{"formula": "a-Y0.7Hf0.3O1.2N0.3 deposited on GaN", "xc": "r2SCAN with hybrid band edges", "remark": "a learned potential made the glass; this method failed a lab check: barrier for electrons", "conduction-band offset ΔE_c (barrier for electrons) [eV]": 1.278}
{"formula": "cassiterite (tin dioxide)", "case": "defect pair of a F-on-O substitution and a N-on-O substitution", "xc": "HSE06", "complex binding energy (energy released on pairing) for (F_O–N_O)^{+} from F_O^{+} + N_O^{0} [eV]": 0.14, "complex binding energy (energy released on pairing) for (F_O–N_O)^{0} from F_O^{+} + N_O^{-} [eV]": 0.73}
{"formula": "tetragonal Zr4CuGa", "sg": "P4/mcc", "case": "(101) facet, 4.1 Å thick film", "xc": "r2SCAN", "avg. NN distance r_NN [Å]": 2.721, "slab thickness between the outermost nuclei [Å]": 2.616, "closest atom–atom distance [Å]": 2.535}
{"formula": "monoclinic TlMg7RhSn15O40", "sg": "Pm", "xc": "r2SCAN", "magnetic moment [μ_B/atom]": 0.00}
{"formula": "clinoenstatite (MgSiO3)", "sg": "P21/c", "case": "O vacancy, site 4e at 0.39 0.22 0.51", "xc": "DD-RSH-CAM", "remark": "further charges may be stable", "ZPL energy for hole capture by the -1 charge state [eV]": 8.42, "Franck–Condon relaxation energy on hole trapping by the -1 charge state [eV]": 1.86, "average phonon energy for hole capture in charge state -1 [meV]": 74, "lower bound on the electron–phonon coupling strength (Huang–Rhys S) for hole capture at defect charge -1": 25.1, "classical hole capture barrier (q = -1) [eV]": 5.81, "peak photon energy emitted if hole capture by the -1 charge state is radiative [eV]": 6.57}
{"formula": "tetragonal SrTe3O8", "sg": "P4_2/m", "xc": "DD-r2SCANH with spin-orbit coupling", "computed E_gap [eV]": 4.47}
{"formula": "tetragonal BaEuCu2Te2F2", "sg": "P4mm", "xc": "r2SCAN", "electric field gradient (EFG) V_zz at fluorine nuclei [×10²¹ V/m²]": 1.37, "(V_xx − V_yy)/V_zz at the F site": 0.97}
{"formula": "tetragonal BaSr2Mg", "sg": "I4/mmm", "xc": "r2SCAN", "atomization energy per atom [eV per atom]": 1.86, "theoretical density [g cm⁻³]": 2.84}
{"formula": "monoclinic Ag2SiTe3", "sg": "Cc", "case": "valence-band holes", "xc": "HSE06+SOC", "max. power factor/τ (Seebeck magnitude ≥ 100 μV/K, T = 300 K) [×10¹⁰ W/(m K² s)]": 5.3}
{"formula": "tetragonal YZn12", "sg": "I4/mmm", "xc": "r2SCAN", "electronic DOS at the Fermi energy [per eV per atom]": 0.18}
{"formula": "ScPd2Ga deposited on O-terminated diamond(111)", "xc": "r2SCAN with HSE06 band edges", "remark": "this method failed its lab check", "n-type SBH [eV]": 4.25, "p-type SBH [eV]": 1.05}
{"formula": "orthorhombic TiAuZnSi", "sg": "Pmmm", "xc": "r2SCAN", "average volume per atom [Å³/atom]": 15.1}
{"formula": "trigonal Os3As2", "sg": "P-3m1", "xc": "optB88-vdW", "formation energy from the elements [eV per atom]": 0.69}
{"formula": "monoclinic TaCl3Br", "sg": "C2/m", "xc": "r2SCAN+D3(BJ)", "average volume per atom [Å³/atom]": 25.9}
{"formula": "hexagonal Nb3C2P", "sg": "P6_3/mmc", "xc": "HSE12s", "computed E_gap [eV]": 0.00}
{"formula": "orthorhombic Si2(CN2)N2", "sg": "Aea2", "case": "Fe interstitial defect", "xc": "r2SCAN with HSE06 band edges", "unpaired-electron count n_unp at a net charge of +2": 4, "unpaired-electron count n_unp at a net charge of +1": 3, "unpaired-electron count n_unp at a net charge of 0": 2, "unpaired-electron count n_unp at a net charge of -1": 3, "unpaired-electron count n_unp at a net charge of -2": 2, "unpaired-electron count n_unp at a net charge of -3": 1}